We ran DFT-r2SCAN on Ag₂HgS₄Si (space group Pmn2₁) and found that its largest electro-optic tensor element rij is 7.29 pm/V, its maximum electro-optic figure of merit n³r is 135 pm/V and its max. EO figure of merit n³r/εr (εr parallel to the field) is 10.5 pm/V. When Al₅P₃Se₃ (space group Pmm2) is calculated with DFT-r2SCAN, the largest electro-optic tensor element rij is 1.40 pm/V, the maximum electro-optic figure of merit n³r is 22.5 pm/V and the max. EO figure of merit n³r/εr (εr parallel to the field) is 2.45 pm/V. We ran DFT-r2SCAN on AsB₂P (space group P4̄m2) and found that its largest electro-optic tensor element rij is 0.33 pm/V, its maximum electro-optic figure of merit n³r is 9.05 pm/V and its max. EO figure of merit n³r/εr (εr parallel to the field) is 0.99 pm/V. When BeCd₃S₄ (space group P4̄3m) is calculated with DFT-r2SCAN, the largest electro-optic tensor element rij is 2.67 pm/V, the maximum electro-optic figure of merit n³r is 33.8 pm/V, the max. EO figure of merit n³r/εr (εr parallel to the field) is 3.75 pm/V and the refractive index (RI) is 2.329. We ran DFT-r2SCAN on Ag₃F₇Sn (space group Cm) and found that its largest electro-optic tensor element rij is 3.87 pm/V, its maximum electro-optic figure of merit n³r is 19.1 pm/V and its max. EO figure of merit n³r/εr (εr parallel to the field) is 2.74 pm/V. We ran r²SCAN and r²SCAN+rVV10 on AlInTe₄Zn (space group I4̄) and found that its largest electro-optic tensor element rij is 5.43 pm/V, its maximum electro-optic figure of merit n³r is 124 pm/V and its max. EO figure of merit n³r/εr (εr parallel to the field) is 11.6 pm/V. We ran DFT-r2SCAN on Cu₂MgSe₃SiTe (space group Cm) and found that its largest electro-optic tensor element rij is 4.68 pm/V, its maximum electro-optic figure of merit n³r is 105 pm/V and its max. EO figure of merit n³r/εr (εr parallel to the field) is 10.7 pm/V. When CuHoS₂ (space group Pnma) is calculated with DFT-r2SCAN, the largest electro-optic tensor element rij is 0.00 pm/V, the maximum electro-optic figure of merit n³r is 0.00 pm/V and the max. EO figure of merit n³r/εr (εr parallel to the field) is 0.00 pm/V.